Simulation summary

Within r2SCAN+rVV10, B2 TbMg (100)/cubic KZnF3 (100) (remark: this method failed a lab check: work of separation) is found to have a work of separation (WoS) of 5.19 J/m2.